Calculations on InS [P63/mmc] with r²SCAN + SOC yield a undoped Seebeck coefficient with scattering by density of states (900 K) of -694 μV/K.
With r²SCAN+U, we obtain for trigonal SmCuZnAs2 [P3m1] a shear modulus of 34 GPa and a Young's modulus of 89 GPa.
With DFT-HSE06, we obtain for the orthorhombic Rb2GeClBr3 (100) surface [Immm] (film thickness 12.9 Å) a mean distance to the nearest neighbour of 2.898 Å, a distance between the film's outermost nuclei of 10.61 Å and a shortest distance between two atoms of 2.435 Å.
Calculations on Ag2ZnGeTe4 [I-4] (temperature: 300, mass of: Ge, mass: 118.7) with Boltzmann equation in the hybrid HSE06, with Ge's mass set to 118.7 yield a share of the lattice thermal conductivity that is tunnelling between modes at 300 K by the Boltzmann equation in HSE06, with one element's mass changed of 4.85 %, a share of the heat-carrying phonons' scattering that is by four-phonon collisions at 300 K by the Boltzmann equation in HSE06, with one element's mass changed of 21.5 %, a free path beyond which half of the heat is carried at 300 K by the Boltzmann equation in HSE06, with one element's mass changed of 87.0 nm, a lattice thermal conductivity along a at 300 K by the Boltzmann equation in HSE06, with one element's mass changed of 1.63 W/(m K), a lattice thermal conductivity along b at 300 K by the Boltzmann equation in HSE06, with one element's mass changed of 1.63 W/(m K) and a lattice thermal conductivity along c at 300 K by the Boltzmann equation in HSE06, with one element's mass changed of 1.62 W/(m K).
With DFT-r2SCAN, we obtain for La4Ga3 [R-3m] an absorption of a small sphere in water (400 to 700 nm) of 16 μm²/μm³ and an absorption of a small sphere in water (700 to 1350 nm) of 4.7 μm²/μm³.
Calculations on Cu2GeSe2S [Imm2] with DFT-r2SCAN yield a bulk modulus of 71 GPa.
With DFT-r2SCAN, we obtain for EuFe4P12 [Im-3] a shear modulus of 132 GPa, a Young's modulus of 309 GPa, a Poisson ratio of 0.17, a density of 5.25 g/cm³, a hydrostatic bulk modulus of 157 GPa and a universal anisotropy index of 0.01.
With DFT-PBEsol, we obtain for Mg3CdTe4 [P-43m] (at 2 GPa) a lowest optical phonon at the zone centre (negative if imaginary) of 34.05 cm⁻¹, a mean lattice thermal conductivity at 300 K of 3.355 W/(m K) and a mean lattice thermal conductivity at 300 K with a single isotope of each element of 3.400 W/(m K).
Calculations on hexagonal BaAl(BO3)F2 [P6_3/m] (temperature: 600 K) with DFT-r2SCAN yield a lattice thermal conductivity of 1.6 W/(m K), an isotopically pure lattice thermal conductivity of 1.6 W/(m K), a lattice thermal conductivity in 100 nm grains of 1.5 W/(m K), a lattice thermal diffusivity of 0.54 mm²/s, an isochoric heat capacity of 3.00 MJ/(m³ K) and a heat capacity weighted anharmonic linewidth percent of frequency of 5.4.
Calculations on trigonal Na3AlV2O8 [P-3m1] with DFT-r2SCAN yield an electron effective mass of 7.10 m_e.
Calculations on monoclinic In2S5 [Cc] with r²SCAN and r²SCAN+rVV10 yield a static dielectric constant of 22.
With r²SCAN+U, we obtain for triclinic CaMnP2O7 [P-1] an electron density of states mass of 0.52 m_e, an effective density of conduction states at 300 K of 9.4e+18 per cm³, a distance to the next conduction band of its spin of 0.45 eV, a hole mass of 44 m_e, a hole density of states mass of 18 m_e and an effective density of valence states at 300 K of 1.9e+21 per cm³.
With WC, we obtain for orthorhombic HfTi3SiC2 [Cmcm] (remark: doubtful: it includes the strain energy of another functional's geometry) a formation energy of -0.9 eV/atom.
With r²SCAN+rVV10 with HSE06 band edges, we obtain for Br on Se's site in TeSe2 [R-3m] (in the growth that favours it most) a formation energy with Fermi level at valence band top (charge +1) of 0.16 eV and a formation energy with Fermi level at valence band top (charge 0) of 0.57 eV.
With PBE0, we obtain for an interstitial F atom complexed with an interstitial F atom in bixbyite In2O3 [Ia-3] (remark: F_i–F_i(+1) can rearrange into a lower defect; F_i–F_i(0) can rearrange into a lower defect; F_i–F_i can rearrange into a lower defect) a transition level above valence band (+1/0) of 0.61 eV.
With r²SCAN+U, we obtain for triclinic NiCr3P6Te2O24 [P1] an other spins edge below the valence band top of 0.42 eV and an other spins edge above the conduction band bottom of 0.28 eV.
With DFT-r2SCAN, we obtain for monoclinic La8PtAg2 [C2/m] an interband ε2 (0.5 eV) of 90, an interband ε2 (0.75 eV) of 67, an interband ε2 (1 eV) of 52, an interband ε2 (1.25 eV) of 41, an interband ε2 (1.5 eV) of 34 and an interband ε2 (2 eV) of 21.
With DFT-HSE06, we obtain for Ge 3d5/2 core electrons in tetragonal Mg2SnGeP4 [I-4] a binding energy from the valence band top of 28.97 eV.
Calculations on a neutral interstitial Li atom in monoclinic Al6PAs3Sb2 [Pm] (cell size N_atoms = 24) with rev-vdW-DF2 yield a calculated widest gap near the Fermi level of 0.930 eV and a calculated gap between filled and empty levels of 0.000 eV.
With r²SCAN shifted to the HSE06 gap, we obtain for TlS2IO8 [C2/m] a refractive index at long wavelengths of 1.80, an electronic permittivity of 3.26, a refractive index at 589 nm of 1.85, a birefringence at long wavelengths of 0.298, a birefringence at 589 nm of 0.339 and a Abbe number of 22.
Calculations on rhombohedral KNbO3 [R3m] (+3% uniaxial strain along [11-20]) with DFT-r2SCAN yield a lattice constant c of 6.963 Å, a density of 4.514 g/cm³, a mean distance to the nearest neighbour of 2.060 Å, a shortest distance from O to its first shell of neighbours of 1.867 Å, a longest distance from O to its first shell of neighbours of 2.238 Å and a mean transverse strain of -0.586 %. When unstrained KNbO3 (perovskite type) is measured, the density is 4.62 g/cm³ (X-ray cell volume).
With vdW-DF-cx, we obtain for tetragonal Ag4BC [P4/mmm] a formation energy of 1.1 eV/atom.
Calculations on monoclinic Ba2SrYS4 [P2/m] with r²SCAN+rVV10 yield a field gradient Vzz (Sr) of 2.51 ×10²¹ V/m², a field gradient's asymmetry (Sr) of 0.52, a quadrupole coupling size (Sr) of 18.5 MHz, a highest NQR line (Sr) of 3.02 MHz, a field gradient Vzz (Y) of 1.86 ×10²¹ V/m² and a field gradient's asymmetry (Y) of 0.64.
With DFT-r2SCAN, we obtain for monoclinic KLiTmF5 [P2_1/c] an electron density of states mass of 0.61 m_e, an effective density of conduction states at 300 K of 1.2e+19 per cm³ and a distance to the next conduction band of 0.87 eV.